Simulation summary

- arsenopyrite AsFeS: PET-OMat-S (machine-learned potential) unit cell volume 173.8 Å³, number of formula units Z 4
- Zn3AlAs3 (C2/m): r2SCAN+rVV10 volume of the unit cell 2341 Å³, number of atoms in the cell 112, volume per atom 20.90 Å³
- Ga7Pd (Fm-3m, No. 225): optB86b-vdW conventional cell volume (32 atoms) 545.9 Å³
- CMoNNb (P3m1, No. 156): DFT-PBE cell volume V 42.73 Å³, number of atoms in the cell 4, volume per atom 10.68 Å³
- MgN2Sn (I-42d, No. 122): PW91 unit cell volume (Z = 4) 227.7 Å³
- AsGa2KSe2 (P-4m2, No. 115): r2SCAN+rVV10 volume of the conventional unit cell 149.2 Å³, number of atoms in the cell 6, volume per atom 24.87 Å³
- Bi2Mg (P6/mmm, No. 191): DFT-PBE volume of the conventional unit cell 91.47 Å³, number of formula units Z 1
- RuCo (Pm-3m): PET-OMat-S (machine-learned potential) cell volume (2 atoms) 24.97 Å³, volume per atom 12.49 Å³
- L12 FeNi3 (Pm-3m, No. 221): DFT-r2SCAN unit cell volume (4 atoms) 43.40 Å³, volume per atom 10.85 Å³
- BaCa2Cl9Cs3 (P-3m1, No. 164): r2SCAN+rVV10 unit cell volume (Z = 1) 512.8 Å³
- Si4Ti5 (Pnma, No. 62): DFT-r2SCAN volume of the unit cell (Z = 4) 542.9 Å³
- Al2PSb (Pmc2_1, No. 26): r2SCAN+D3(BJ) unit cell volume (8 atoms) 194.4 Å³, volume per atom 24.30 Å³